Task: estimate the r²SCAN+rVV10 result for cubic As3Ce4 in I-43d.
Answer: Bader partial charge averaged over Ce sites 1.31 e and Bader partial charge averaged over As sites -1.75 e